r2SCAN+U gives Cu2ZnB2O6 (space group P2_1/c) an electrons per atom (filled shells, O 2p) of 5.1 and a band centre from the valence band top (filled shells, O 2p) of -3.70 eV. r2SCAN+U gives the bismuth nickel oxide BiNi4O8 (space group R-3) a shear modulus of 70.7 GPa, a Young's modulus of 178 GPa, a Poisson ratio of 0.26, a density of 6.40 g/cm³, a hydrostatic bulk modulus of 122 GPa and a universal anisotropy index of 0.08. r2SCAN+rVV10 gives NbS2Cl2 (space group C2/m) (T = 600 K) a lattice thermal conductivity of 3.2 W/(m K), an isotopically pure lattice thermal conductivity of 3.2 W/(m K), a lattice thermal conductivity in 100 nm grains of 2.4 W/(m K), a lattice thermal diffusivity of 1.7 mm²/s, an isochoric heat capacity of 1.85 MJ/(m³ K) and a heat capacity weighted anharmonic linewidth percent of frequency of 2.3. DFT (r2SCAN) gives the gold zinc antimonide Au2ZnSb (space group R-3m) a unscreened plasma energy of free electrons of 8.12 eV, a least unscreened plasma energy over polarisations of 7.62 eV, a lowest plasmon of 9.44 eV, a plasmonic quality −ε1/ε2 at 633 nm of 1.1, a sunlight absorbed by an opaque piece of 19 % and a daylight through a 10 nm film of 18 %. hybrid DFT (HSE06) gives SrLaCuAlO5 (space group Pbcm) a sizes of the largest moments within atomic spheres (Cu) of 0.67 μB. DFT (PBEsol) gives the rubidium indium lanthanum sulfide Rb2InLaS4 (space group P2/m) a formation energy of -1.37 eV per atom. DFT (PBEsol) predicts that the Y-Ti-Al compound YTi5Al4 (space group P4/mmm) has a lowest optical phonon at the zone centre (negative if imaginary) of 64.40 cm⁻¹. SevenNet-l3i5 (machine-learned potential) gives the Ba-Sr-Pd compound Ba3Sr2Pd (space group Immm) a bulk modulus of 26 GPa.